L12 TiCo3 (space group Pm-3m), -2.4% biaxial strain in the (111) plane / PBEsol+DMFT / electronic specific-heat coefficient γ 22.672 mJ/(mol K²)